First-principles data

* Ti5Ga3 [I4/mcm]: DFT-r2SCAN volume of the unit cell 527.0 Å³, number of atoms in the cell 32
* KBaBiWO6 [Cm]: DFT-r2SCAN volume of the unit cell 306.0 Å³, number of atoms in the cell 20
* perovskite-type YRh3B: DFT-PBEsol volume of the unit cell (5 atoms) 71.94 Å³
* Bi2NiUO8 [Cmmm]: r²SCAN+U volume of the unit cell (24 atoms) 336.5 Å³
* RaMn(CO3)F2 [P63/m]: r²SCAN+U volume of the unit cell 217.3 Å³, number of atoms in the cell 16, volume per atom 13.58 Å³
* CsRb3Ni2O4 [Amm2]: DFT-r2SCAN volume of the unit cell 471.9 Å³, number of formula units Z 2
* HfMoC [Fmmm]: PET-OMat-S (machine-learned potential) volume of the unit cell 314.0 Å³, number of formula units Z 8
* LiCuB2Se4 [Pc]: DFT-HSE06 volume of the unit cell 277.3 Å³, number of atoms in the cell 16
* NaLi2MoF6 [R-3]: DFT-r2SCAN volume of the unit cell (hexagonal axes, Z = 3) 358.1 Å³
* Bi7RhSb24Se48 [Cm]: r²SCAN+rVV10 volume of the unit cell (160 atoms) 4531 Å³
* MoCo [Pmma]: DFT-PBEsol volume of the unit cell 49.91 Å³, number of atoms in the cell 4
* Nd3InC [Pm-3m]: DFT-r2SCAN volume of the unit cell (5 atoms) 135.2 Å³
* PbBr2 (lead bromide) [R-3m]: r²SCAN+rVV10 volume of the unit cell (hexagonal axes) 316.4 Å³, number of formula units Z 3
* GdPdBi [F-43m]: DFT-r2SCAN volume of the unit cell (12 atoms) 304.7 Å³
* HgZnSTe [Cm]: Stillinger-Weber (force field) volume of the unit cell 413.1 Å³, number of formula units Z 4, volume per atom 25.82 Å³
* SrTl [Pm-3m]: DFT-r2SCAN volume of the unit cell (2 atoms) 67.16 Å³, volume per atom 33.58 Å³